Simulation summary

r²SCAN+rVV10 run on Ge₄InNi₃Y₂ in P4̄m2 finished: conventional cell volume (Z = 1) = 169.5 Å³, volume per atom = 16.95 Å³
PET-OMat-S (machine-learned potential) run on Ge₂NSc₂Y₂ in I4/mmm finished: volume of the conventional unit cell = 282.8 Å³, number of formula units Z = 2, volume per atom = 20.20 Å³
PW91 run on Cs₂S₃ (dicesium trisulfide) in Cmc2₁ finished: unit cell volume = 717.5 Å³, number of formula units Z = 4
r2SCAN meta-GGA run on Rb₂UO₂Cl₄·2H₂O in P1̄ finished: unit cell volume = 299.1 Å³, number of atoms in the cell = 15, volume per atom = 19.94 Å³
r2SCAN meta-GGA run on rock-salt ZrC in Fm-3m finished: unit-cell volume = 104.7 Å³, number of atoms in the cell = 8
r2SCAN meta-GGA run on SnGe3 in R3m finished: conventional cell volume (hexagonal axes) = 310.1 Å³, number of atoms in the cell = 12, volume per atom = 25.84 Å³
optB86b-vdW run on Ag₂Cl₆Ir in R3̄ finished: unit cell volume (hexagonal axes) = 600.0 Å³, number of formula units Z = 3
DFT (PBEsol) run on Fe₄MgZr in F4̄3m finished: unit cell volume = 316.6 Å³, number of formula units Z = 4
r2SCAN meta-GGA run on Al₄In₂O₉ in P3̄c1 finished: unit-cell volume = 294.9 Å³, number of atoms in the cell = 30
SOGGA11 run on AsBe₂P₃Si₂ in Pm finished: volume of the unit cell = 136.3 Å³, number of formula units Z = 1
r2SCAN meta-GGA run on CaPtO2 in P4/mbm finished: cell volume V = 109.0 Å³, number of formula units Z = 2
HSE06 hybrid DFT run on Al₄As₃GaN₂ in I4̄m2 finished: unit cell volume = 342.1 Å³, number of formula units Z = 2
MACE-MPA-0 (machine-learned potential) run on Ru₆Ta₅Ti in P2/m finished: unit-cell volume (12 atoms) = 189.7 Å³
DFT (PBEsol) run on Pd₂Te₃ in R3̄c finished: unit cell volume (hexagonal axes, Z = 6) = 709.5 Å³
DFT (PBE) run on zinc-blende GaSb in F-43m finished: unit-cell volume = 240.2 Å³, number of atoms in the cell = 8
DFT (PBE) run on GeSi₃Sn₂ in I4̄m2 finished: unit cell volume (12 atoms) = 310.6 Å³, volume per atom = 25.88 Å³
SCAN+rVV10 run on AsGeK in P3m1 finished: cell volume = 80.25 Å³, number of atoms in the cell = 3
DFT (PBEsol) run on YNbO₄ (yttrium niobate) in Cmc2₁ finished: volume of the unit cell = 311.6 Å³, number of atoms in the cell = 24
PBEsol+D3 run on BaCdOSe in P63mc finished: volume of the conventional unit cell = 195.8 Å³, number of formula units Z = 2
PET-OMat-S (machine-learned potential) run on CuSbSr in P6₃/mmc finished: cell volume V = 158.3 Å³, number of formula units Z = 2, volume per atom = 26.39 Å³
DFT-LDA run on rock-salt SrO in Fm-3m finished: unit cell volume = 131.0 Å³, number of atoms in the cell = 8
DFT (PBEsol) run on Pb₄Se₄SnTe in R3m finished: cell volume (hexagonal axes, Z = 3) = 864.6 Å³, volume per atom = 28.82 Å³
r²SCAN+rVV10 run on Ti(SO4)2 in C2/m finished: conventional cell volume (22 atoms) = 277.0 Å³
rVV10 run on Sn2Sc2S5 in P-3m1 finished: unit cell volume (9 atoms) = 210.9 Å³